DFT results

According to r²SCAN, orthorhombic Li3Cl2At (Imm2, No. 44) (-2.4% equibiaxial strain in (001)) has a longest Li–neighbour distance in the first coordination sphere of 2.410 angstrom and a strain along the (001) plane normal of 4.138 %.